First-principles data

crystal & space group & functional & result \\
\hline
triclinic MgCdSeS & P1 & rMS-RPBEl & conventional cell volume 206.1 Å³; number of formula units Z 2; volume per atom 25.77 Å³ \\
Y6MoH6O6 & R-3 & r²SCAN+rVV10 & unit cell volume (hexagonal axes) 753.0 Å³; number of formula units Z 3; volume per atom 13.21 Å³ \\
tetragonal KAgSb & P4/nmm & r2SCAN & conventional cell volume 181.6 Å³; number of atoms in the cell 6 \\
tetragonal CoIr & P4/mmm & PBEsol & unit cell volume (Z = 1) 24.31 Å³ \\
Ba4ZnMo3O12 & Im-3m & r2SCAN & volume of the conventional unit cell 534.0 Å³; number of atoms in the cell 40 \\
rhombohedral CsNaAu$_{2}$ & R$\bar{3}$m & r²SCAN+rVV10 & volume of the conventional unit cell (hexagonal axes) 382.2 Å³; number of formula units Z 3 \\
hexagonal ZrCo$_{2}$Sb & P6$_{3}$/mmc & AM05 & unit cell volume 121.2 Å³; number of formula units Z 2 \\
hexagonal GaBNP & P$\bar{6}$m2 & rev-vdW-DF2 & volume of the conventional unit cell 60.62 Å³; number of formula units Z 1 \\
cubic MgLiBi & F$\bar{4}$3m & r2SCAN & cell volume (Z = 4) 275.4 Å³ \\
hexagonal MoTc$_{2}$C$_{2}$ & P$\bar{6}$m2 & r2SCAN & unit cell volume 109.2 Å³; number of atoms in the cell 10 \\
Cs7Cu2Cl11 & P-1 & r²SCAN+rVV10 & unit-cell volume (20 atoms) 615.4 Å³; volume per atom 30.77 Å³ \\
monoclinic Mn$_{2}$Pd$_{3}$Ag$_{6}$ & C2/m & PET-OMat-S (machine-learned potential) & unit-cell volume 363.2 Å³; number of formula units Z 2 \\